Computed values

According to DFT (r2SCAN), AlCsTe2 (space group C2) (remark: doubtful) has a lowest optical phonon at the zone centre (negative if imaginary) of 20.86 cm⁻¹, a mean electronic relative permittivity of 3.936 and a long-wavelength refractive index (mean over directions) of 1.984.
At the DFT (PBEsol) level, CoCuP (space group F-43m) shows a lowest optical phonon at the zone centre (negative if imaginary) of 225.9 cm⁻¹.
According to DFT (r2SCAN), chalcopyrite silver aluminum sulfide (under 1.5 GPa pressure) has a lowest optical phonon at the zone centre (negative if imaginary) of 33.38 cm⁻¹, a mean electronic relative permittivity of 5.304, a long-wavelength refractive index (mean over directions) of 2.303 and a birefringence (extraordinary less ordinary index) of -0.080. In the lab, AgAlS2 (chalcopyrite, I-42d) at ambient pressure shows a refractive index of 2.3.
According to DFT (r2SCAN), Ca2GaPt2 (space group Immm) has a lowest optical phonon at the zone centre (negative if imaginary) of 89.47 cm⁻¹, an electron-phonon coupling constant λ of 0.356 and an electrons' mean free path at 300 K of 9.181 nm.
At the DFT (PBEsol) level, PtTa (space group Cmcm) shows a lowest optical phonon at the zone centre (negative if imaginary) of 87.53 cm⁻¹.
According to DFT (r2SCAN), Cu4Pd (space group I4/m) has a lowest optical phonon at the zone centre (negative if imaginary) of 144.3 cm⁻¹.
According to DFT (PBEsol), BaHf2O6Pb (space group Pmm2) (+4.5% shear deformation between [001] and [010]) has a lowest optical phonon at the zone centre (negative if imaginary) of 38.80 cm⁻¹, a mean electronic relative permittivity of 5.330 and a long-wavelength refractive index (mean over directions) of 2.309.
According to DFT (PBEsol), NbO6Pb2Ti (space group P4/mmm) (biaxial ε∥ = +2%, (001) plane) has a lowest optical phonon at the zone centre (negative if imaginary) of -48.74 cm⁻¹.